Computed values

| crystal | space group | functional | result |
|---|---|---|---|
| ordered Ru2Si0.5Ge0.5 | P-6m2 | PET-OMat-S (machine-learned potential) | unit-cell volume (6 atoms) 82.78 Å³ |
| Li4Sr3Ge2N6 | C2/m | HSEsol | unit-cell volume (30 atoms) 381.9 Å³ |
| CdO | P6_3mc | r2SCAN meta-GGA | unit cell volume 132.2 Å³; number of formula units Z 4 |
| Zr5Os | C2/m | r2SCAN meta-GGA | conventional cell volume 254.9 Å³; number of formula units Z 2 |
| SrMgTaPt2 | I-4m2 | optB86b-vdW | unit cell volume 215.0 Å³; number of formula units Z 2; volume per atom 21.50 Å³ |
| Mg2CdSc6In3 | C2/m | HSE06 hybrid DFT | unit cell volume (24 atoms) 538.0 Å³ |
| Zr2Nb2C3 | R-3m | r2SCAN meta-GGA | volume of the conventional unit cell (hexagonal axes) 284.3 Å³; number of formula units Z 3 |
| SiBiSe3 | P-31m | PET-OMAD-S+D3(BJ) (machine-learned potential) | cell volume (Z = 2) 247.8 Å³ |
| BiAsO4 | I4_1/a | r²SCAN+rVV10 | unit cell volume (Z = 4) 300.7 Å³ |
| Rb4KTlCd2Ga2Se8 | P2_1 | HSE06 hybrid DFT | volume of the unit cell (36 atoms) 1247 Å³; volume per atom 34.65 Å³ |
| Cd3HgSe4 | Cm | HSE06 hybrid DFT | unit cell volume 465.8 Å³; number of formula units Z 2; volume per atom 29.11 Å³ |
| In8AlGaAs10 | Cm | DFT (PBEsol) | unit cell volume 1079 Å³; number of formula units Z 2; volume per atom 26.98 Å³ |
| CuAuI2 | P3_121 | r2SCAN meta-GGA | unit cell volume 375.5 Å³; number of atoms in the cell 12; volume per atom 31.29 Å³ |
| MnRh | Pm-3m | r²SCAN+rVV10 | unit cell volume 27.32 Å³; number of atoms in the cell 2; volume per atom 13.66 Å³ |
| Zn2Al3GaTe8 | C2 | DFT (PBEsol) | unit cell volume 834.9 Å³; number of formula units Z 2; volume per atom 29.82 Å³ |
| wurtzite SiGe | P6_3mc | MACE-MPA-0 (machine-learned potential) | volume of the conventional unit cell 87.48 Å³; number of formula units Z 2 |
| SrN2 | I4/mmm | GAM | unit cell volume 96.01 Å³; number of atoms in the cell 6 |
| CsCaClBr2 | Cmcm | r2SCAN meta-GGA | cell volume 696.0 Å³; number of atoms in the cell 20 |
| Fe | Fm-3m | EAM (force field) | unit cell volume (4 atoms) 48.96 Å³; volume per atom 12.24 Å³ |
| Re3Al2B | P4132 | r2SCAN meta-GGA | unit-cell volume (24 atoms) 313.2 Å³; volume per atom 13.05 Å³ |
| beta-Sn3N4 | P63/m | SevenNet-0+D3(BJ) (machine-learned potential) | unit cell volume (Z = 2) 238.5 Å³; volume per atom 17.03 Å³ |
| Pb5SSe2Te2 | I4mm | vdW-DF-C09 | unit cell volume 613.8 Å³; number of atoms in the cell 20 |
| Ca2Mg2CuP3 | P-6m2 | r²SCAN+rVV10 | unit cell volume 327.8 Å³; number of formula units Z 2 |
| Y3Zr2In3 | P6_3/mcm | r2SCAN meta-GGA | unit-cell volume (16 atoms) 424.5 Å³ |
| WO3 | P6/mmm | HISS | volume of the conventional unit cell 41.21 Å³; number of formula units Z 1 |
| ScIn2AlO6 | R3 | DFT (PBE) | volume of the conventional unit cell (hexagonal axes) 348.3 Å³; number of atoms in the cell 30 |
| La4MgPd | F-43m | DFT (PBEsol) | cell volume V 2912 Å³; number of atoms in the cell 96; volume per atom 30.33 Å³ |
| TiO2 | Fd-3m | PET-OMat-S (machine-learned potential) | cell volume V 595.1 Å³; number of atoms in the cell 24 |
| InS | I4/mcm | r2SCAN meta-GGA | unit cell volume 410.1 Å³; number of atoms in the cell 16 |
| Cu7Sn6Bi2 | P-3m1 | r2SCAN meta-GGA | cell volume V (15 atoms) 301.4 Å³; volume per atom 20.09 Å³ |
| NiCu2 | P-3m1 | optB88-vdW | cell volume V (Z = 1) 34.40 Å³ |
| Hf2Zr5B4N4 | R-3m | r2SCAN meta-GGA | conventional cell volume (hexagonal axes) 542.2 Å³; number of atoms in the cell 45 |